DFT results

1. K₂CoO₆H₆ (space group R3̄): r2SCAN+U magnetic moment per formula unit 0.00 μB
2. BaTlCsTe₃ (space group Cmcm): DFT (r2SCAN) total spin moment 0.00 μB per formula unit
3. LiIn2SbSe2 (space group I-4m2): r2SCAN+rVV10 total spin moment 0.00 μB/formula unit
4. VRb₂CsCl₆ (space group P2₁/m): r2SCAN+U+rVV10 net magnetic moment 0.00 μB/formula unit